Calculated properties

According to DFT-r2SCAN, Ti6N5 (P6_3/mcm, #193) has a mass density of 5.16 g/cc, a decomposition energy (negative if stable) of 176 meV atom⁻¹, a cohesive energy per atom of 6.41 eV atom⁻¹ and a Fermi-level density of states of 0.48 per eV per atom.
At the DFT-r2SCAN level, Na2CdCl4 (Pbam, #55) shows a mass density of 3.02 g/cc, a decomposition energy (negative if stable) of 5 meV atom⁻¹ and a cohesive energy per atom of 2.99 eV atom⁻¹.
According to a learned potential, amorphous Si57Ta20Mg15Al8 oxynitride with 26% N has a ρ of 3.884 g/cc, a number density n of 74.792 atoms/nm³ and a mean cation coordination number of 4.356.
According to r²SCAN+rVV10, a-(B2O3)0.524(SiO2)0.387(Al2O3)0.089 (remark: a learned potential made the glass) has a ρ of 2.060 g/cc, a Young modulus of 34.979 GPa, a mean cation coordination number of 3.397, an average bond length d_avg of 1.490 angstrom and a formation energy of -2.694 eV atom⁻¹.